At the DFT (r2SCAN) level, ErSF (P4/nmm, No. 129) (at T = 600 K) shows an a-axis κph within one 100 nm crystallite of 2.2 W m-1 K-1, an intragrain lattice thermal conductivity along b for a grain size of 100 nm of 2.2 W m-1 K-1 and an intragranular κ_lat along the c axis (grain size 100 nm) of 1.7 W m-1 K-1. At the r²SCAN+U level, Mg(VO)2(PO4)2 (P21/c, No. 14) (at T = 600 K) shows an a-axis κph within one 100 nm crystallite of 3.3 W m-1 K-1, an intragrain lattice thermal conductivity along b for a grain size of 100 nm of 2.5 W m-1 K-1 and an intragranular κ_lat along the c axis (grain size 100 nm) of 2.3 W m-1 K-1. According to DFT (r2SCAN), O3-NaRhO2 (R-3m, No. 166) (at T = 600 K) has an a-axis κph within one 100 nm crystallite of 17 W m-1 K-1, an intragrain lattice thermal conductivity along b for a grain size of 100 nm of 17 W m-1 K-1 and an intragranular κ_lat along the c axis (grain size 100 nm) of 2.6 W m-1 K-1. At the r²SCAN+rVV10 level, MgGaAlTe4 (I-4, No. 82) (at T = 300 K) shows an a-axis κph within one 100 nm crystallite of 2.4 W m-1 K-1, an intragrain lattice thermal conductivity along b for a grain size of 100 nm of 2.4 W m-1 K-1 and an intragranular κ_lat along the c axis (grain size 100 nm) of 3.2 W m-1 K-1. According to r²SCAN+U, KMnPO3F3 (P21/c) (at 300 K) has an a-axis κph within one 100 nm crystallite of 1.5 W m-1 K-1, an intragrain lattice thermal conductivity along b for a grain size of 100 nm of 0.62 W m-1 K-1 and an intragranular κ_lat along the c axis (grain size 100 nm) of 1.6 W m-1 K-1. According to DFT (r2SCAN), SrPdVO5 (P-1) (at 300 K) has an a-axis κph within one 100 nm crystallite of 2.6 W m-1 K-1, an intragrain lattice thermal conductivity along b for a grain size of 100 nm of 2.7 W m-1 K-1 and an intragranular κ_lat along the c axis (grain size 100 nm) of 4.2 W m-1 K-1. At the r²SCAN+U level, MnGeTeO6 (P312, No. 149) (at T = 300 K) shows an a-axis κph within one 100 nm crystallite of 8.4 W m-1 K-1, an intragrain lattice thermal conductivity along b for a grain size of 100 nm of 8.4 W m-1 K-1 and an intragranular κ_lat along the c axis (grain size 100 nm) of 3.9 W m-1 K-1. At the r²SCAN+U level, InMoO4 (P21/c, No. 14) (at T = 600 K) shows an a-axis κph within one 100 nm crystallite of 2.0 W m-1 K-1, an intragrain lattice thermal conductivity along b for a grain size of 100 nm of 3.0 W m-1 K-1 and an intragranular κ_lat along the c axis (grain size 100 nm) of 2.6 W m-1 K-1. According to r²SCAN+rVV10, Ba2GaSbO (P21/m) (at 600 K) has an a-axis κph within one 100 nm crystallite of 0.86 W m-1 K-1, an intragrain lattice thermal conductivity along b for a grain size of 100 nm of 1.3 W m-1 K-1 and an intragranular κ_lat along the c axis (grain size 100 nm) of 0.78 W m-1 K-1. At the DFT (r2SCAN) level, BiRuSe (P21/c, No. 14) (at T = 600 K) shows an a-axis κph within one 100 nm crystallite of 3.1 W m-1 K-1, an intragrain lattice thermal conductivity along b for a grain size of 100 nm of 3.3 W m-1 K-1 and an intragranular κ_lat along the c axis (grain size 100 nm) of 3.2 W m-1 K-1. At the DFT (r2SCAN) level, Sr6CdSn(BO3)6 (R-3, No. 148) (at T = 300 K) shows an a-axis κph within one 100 nm crystallite of 1.4 W m-1 K-1, an intragrain lattice thermal conductivity along b for a grain size of 100 nm of 1.4 W m-1 K-1 and an intragranular κ_lat along the c axis (grain size 100 nm) of 1.7 W m-1 K-1. According to r²SCAN+U, BiFe(BO3)2 (R-3, No. 148) (at T = 600 K) has an a-axis κph within one 100 nm crystallite of 2.5 W m-1 K-1, an intragrain lattice thermal conductivity along b for a grain size of 100 nm of 2.5 W m-1 K-1 and an intragranular κ_lat along the c axis (grain size 100 nm) of 1.9 W m-1 K-1. According to DFT (r2SCAN), silver plumbite (C2/c, No. 15) (at T = 300 K) has an a-axis κph within one 100 nm crystallite of 2.0 W m-1 K-1, an intragrain lattice thermal conductivity along b for a grain size of 100 nm of 1.3 W m-1 K-1 and an intragranular κ_lat along the c axis (grain size 100 nm) of 2.0 W m-1 K-1. At the r²SCAN+rVV10 level, YBiSe3 (P21/m, No. 11) (at T = 600 K) shows an a-axis κph within one 100 nm crystallite of 0.52 W m-1 K-1, an intragrain lattice thermal conductivity along b for a grain size of 100 nm of 1.1 W m-1 K-1 and an intragranular κ_lat along the c axis (grain size 100 nm) of 0.48 W m-1 K-1. According to r²SCAN+U+rVV10, Mn2PdO6 (P-31m) (at 300 K) has an a-axis κph within one 100 nm crystallite of 60 W m-1 K-1, an intragrain lattice thermal conductivity along b for a grain size of 100 nm of 60 W m-1 K-1 and an intragranular κ_lat along the c axis (grain size 100 nm) of 2.7 W m-1 K-1. At the r²SCAN+U level, GdMnGe2O7 (Cmme, No. 67) (at T = 300 K) shows an a-axis κph within one 100 nm crystallite of 4.1 W m-1 K-1, an intragrain lattice thermal conductivity along b for a grain size of 100 nm of 3.9 W m-1 K-1 and an intragranular κ_lat along the c axis (grain size 100 nm) of 5.4 W m-1 K-1. According to DFT (r2SCAN), Rb4ThO4 (C2/m) (at 300 K) has an a-axis κph within one 100 nm crystallite of 1.1 W m-1 K-1, an intragrain lattice thermal conductivity along b for a grain size of 100 nm of 3.4 W m-1 K-1 and an intragranular κ_lat along the c axis (grain size 100 nm) of 1.1 W m-1 K-1. According to r²SCAN+rVV10, ordered GaSb0.5P0.5 (P-4m2, No. 115) (at T = 600 K) has an a-axis κph within one 100 nm crystallite of 6.7 W m-1 K-1, an intragrain lattice thermal conductivity along b for a grain size of 100 nm of 6.7 W m-1 K-1 and an intragranular κ_lat along the c axis (grain size 100 nm) of 4.9 W m-1 K-1. According to DFT (r2SCAN), T′-neodymium cuprate (at T = 600 K) has an a-axis κph within one 100 nm crystallite of 3.7 W m-1 K-1, an intragrain lattice thermal conductivity along b for a grain size of 100 nm of 3.7 W m-1 K-1 and an intragranular κ_lat along the c axis (grain size 100 nm) of 1.8 W m-1 K-1. According to DFT (r2SCAN), RbLiHfS3 (Cmcm) (at 600 K) has an a-axis κph within one 100 nm crystallite of 1.6 W m-1 K-1, an intragrain lattice thermal conductivity along b for a grain size of 100 nm of 0.41 W m-1 K-1 and an intragranular κ_lat along the c axis (grain size 100 nm) of 1.4 W m-1 K-1. At the DFT (r2SCAN) level, ilmenite sodium bismuthate (R-3, No. 148) (at T = 600 K) shows an a-axis κph within one 100 nm crystallite of 2.5 W m-1 K-1, an intragrain lattice thermal conductivity along b for a grain size of 100 nm of 2.5 W m-1 K-1 and an intragranular κ_lat along the c axis (grain size 100 nm) of 1.0 W m-1 K-1. According to DFT (r2SCAN), BiPtScO6 (P42nm) (at 300 K) has an a-axis κph within one 100 nm crystallite of 7.4 W m-1 K-1, an intragrain lattice thermal conductivity along b for a grain size of 100 nm of 7.4 W m-1 K-1 and an intragranular κ_lat along the c axis (grain size 100 nm) of 6.6 W m-1 K-1. According to r²SCAN+U, FeB2O4 (P-1) (at 300 K) has an a-axis κph within one 100 nm crystallite of 13 W m-1 K-1, an intragrain lattice thermal conductivity along b for a grain size of 100 nm of 7.3 W m-1 K-1 and an intragranular κ_lat along the c axis (grain size 100 nm) of 7.1 W m-1 K-1. At the DFT (r2SCAN) level, Na4RuH6 (R-3c, No. 167) (at T = 300 K) shows an a-axis κph within one 100 nm crystallite of 2.3 W m-1 K-1, an intragrain lattice thermal conductivity along b for a grain size of 100 nm of 2.3 W m-1 K-1 and an intragranular κ_lat along the c axis (grain size 100 nm) of 2.9 W m-1 K-1. At the r²SCAN+rVV10 level, BaSr5S6 (C2/m) (at 300 K) shows an a-axis κph within one 100 nm crystallite of 3.7 W m-1 K-1, an intragrain lattice thermal conductivity along b for a grain size of 100 nm of 3.4 W m-1 K-1 and an intragranular κ_lat along the c axis (grain size 100 nm) of 3.8 W m-1 K-1. According to DFT (r2SCAN), ordered CaZr0.5Ti0.5GeO5 (P-1, No. 2) (at T = 300 K) has an a-axis κph within one 100 nm crystallite of 2.6 W m-1 K-1, an intragrain lattice thermal conductivity along b for a grain size of 100 nm of 2.9 W m-1 K-1 and an intragranular κ_lat along the c axis (grain size 100 nm) of 2.5 W m-1 K-1. According to r²SCAN+rVV10, AlTe (C2/m) (at 300 K) has an a-axis κph within one 100 nm crystallite of 1.1 W m-1 K-1, an intragrain lattice thermal conductivity along b for a grain size of 100 nm of 7.1 W m-1 K-1 and an intragranular κ_lat along the c axis (grain size 100 nm) of 1.4 W m-1 K-1. At the DFT (r2SCAN) level, ScWN3 (P21/m, No. 11) (at T = 600 K) shows an a-axis κph within one 100 nm crystallite of 4.2 W m-1 K-1, an intragrain lattice thermal conductivity along b for a grain size of 100 nm of 7.2 W m-1 K-1 and an intragranular κ_lat along the c axis (grain size 100 nm) of 3.4 W m-1 K-1. According to r²SCAN+rVV10, SnGe2As3 (C2/m) (at 300 K) has an a-axis κph within one 100 nm crystallite of 1.8 W m-1 K-1, an intragrain lattice thermal conductivity along b for a grain size of 100 nm of 11 W m-1 K-1 and an intragranular κ_lat along the c axis (grain size 100 nm) of 2.4 W m-1 K-1. According to DFT (r2SCAN), SrMgB2O5 (P21/c, No. 14) (at T = 600 K) has an a-axis κph within one 100 nm crystallite of 1.0 W m-1 K-1, an intragrain lattice thermal conductivity along b for a grain size of 100 nm of 1.7 W m-1 K-1 and an intragranular κ_lat along the c axis (grain size 100 nm) of 1.6 W m-1 K-1. According to r²SCAN+rVV10, ZnPSeS2 (C2/m) (at 300 K) has an a-axis κph within one 100 nm crystallite of 1.0 W m-1 K-1, an intragrain lattice thermal conductivity along b for a grain size of 100 nm of 1.2 W m-1 K-1 and an intragranular κ_lat along the c axis (grain size 100 nm) of 0.57 W m-1 K-1. At the r²SCAN+rVV10 level, Ca2ZnBiAs (P21/m, No. 11) (at T = 300 K) shows an a-axis κph within one 100 nm crystallite of 0.85 W m-1 K-1, an intragrain lattice thermal conductivity along b for a grain size of 100 nm of 1.8 W m-1 K-1 and an intragranular κ_lat along the c axis (grain size 100 nm) of 0.68 W m-1 K-1.